Calculated properties

Gd3TiO6 (R-3) was studied in r2SCAN+U, where its unit cell volume (hexagonal axes, Z = 6) equals 864.0 Å³.
PrPdGa (Pnma) was studied in DFT (PBEsol), where its unit cell volume (12 atoms) equals 237.4 Å³ and its volume per atom equals 19.78 Å³.
Within rev-vdW-DF2, BiSb (R3m) is found to have a unit cell volume (hexagonal axes) of 201.6 Å³ and a number of formula units Z of 3.
Within MS0, Ti4Si2SnPb (P2/m) is found to have a unit cell volume of 151.8 Å³ and a number of atoms in the cell of 8.
Within DFT-LDA, TlGaSeTe (P-6m2) is found to have a unit cell volume (Z = 2) of 235.8 Å³.
PbMgSe2 (R-3m) was studied in DFT-LDA, where its unit cell volume (hexagonal axes) equals 284.9 Å³ and its number of atoms in the cell equals 12.
Th2Si (I4/m) was studied in r2SCAN meta-GGA, where its unit cell volume (Z = 4) equals 327.2 Å³.
ordered In0.2Ga0.8As (I-4m2) was studied in DFT (PBEsol), where its unit cell volume (20 atoms) equals 474.1 Å³ and its volume per atom equals 23.71 Å³.
Within MACE-MPA-0 (machine-learned potential), Ba2TiMoS6 (P-3m1) is found to have a unit cell volume of 231.5 Å³ and a number of atoms in the cell of 10.
Within revTPSS, Os2Si3 (Pbcn) is found to have a unit cell volume of 553.6 Å³ and a number of formula units Z of 8.
LaInS3 (Pnma) was studied in r2SCAN+rVV10, where its unit cell volume (Z = 4) equals 438.2 Å³ and its volume per atom equals 21.91 Å³.
Cu3InC (Pm-3m) was studied in SevenNet-l3i5 (machine-learned potential), where its unit cell volume equals 66.21 Å³ and its number of atoms in the cell equals 5.
ScGaN2 (R-3m) was studied in r2SCAN meta-GGA, where its unit cell volume (hexagonal axes) equals 125.2 Å³ and its number of formula units Z equals 3.
Within r2SCAN+U, Na2LiCoF6 (I4/m) is found to have a unit cell volume of 210.2 Å³ and a number of formula units Z of 2.
KNbCl6 (R3) was studied in r2SCAN+rVV10, where its unit cell volume (hexagonal axes, Z = 3) equals 691.2 Å³.
CuAl7 (C2/m) was studied in r2SCAN meta-GGA, where its unit cell volume (Z = 2) equals 244.7 Å³.